{"compound": "NbAs", "space_group": "I41md", "method": "GGA-PBEsol", "calculated E_gap (HOMO-LUMO) [eV]": 0.047}
{"compound": "Ga5Al2As7", "space_group": "Cm", "system": "neutral As vacancy (site 2 of 7), 42-atom cell", "method": "GGA-PBE", "calculated E_gap (HOMO-LUMO) [eV]": 0.000}
{"compound": "cadmium chloride", "space_group": "P-4m2", "system": "Cu substitutional on Cd, 1 in 8", "method": "HSE", "calculated E_gap (HOMO-LUMO) [eV]": 2.491, "net spin magnetization integrated over the cell [Bohr magnetons]": 1, "largest single-site spin moment (m_max) [Bohr magnetons]": 0.698}
{"compound": "Ta₃VO₁₀", "space_group": "Pm", "system": "N substitutional on O (site 10 of 10), 5% N", "method": "r²SCAN", "calculated E_gap (HOMO-LUMO) [eV]": 0.644}
{"compound": "GeSi₇", "space_group": "Pm", "system": "As substitutional on Si (site 1 of 7), 1 in 28", "method": "AM05", "calculated E_gap (HOMO-LUMO) [eV]": 0.000}
{"compound": "Ge3Si", "space_group": "P3m1", "system": "Ga substituting for Si (site 1 of 2), 1 in 8", "method": "LDA", "calculated E_gap (HOMO-LUMO) [eV]": 0.000}
{"compound": "Cd₂Zn₂S₃Te", "space_group": "P3m1", "method": "GGA-PBE", "calculated E_gap (HOMO-LUMO) [eV]": 0.000}
{"compound": "Hg6SSe2Te3", "space_group": "P3m1", "method": "HSE", "calculated E_gap (HOMO-LUMO) [eV]": 0.000}